formula; space group; method; remark; result
In₂TiO₅ (indium titanate); Pnma; r2SCAN+rVV10; -; "cell volume V 377.6 Å³; number of formula units Z 4"
SnZn₆O₈; Fm-3m; rigid-ion Morse (force field); -; "unit cell volume 610.6 Å³; number of formula units Z 4; volume per atom 10.18 Å³"
cubic Laves phase YCo2; Fd-3m; LDA; doubtful; volume of the unit cell (Z = 8) 332.1 Å³
WPbF₆; I4/m; r²SCAN; -; "conventional cell volume 326.6 Å³; number of formula units Z 2"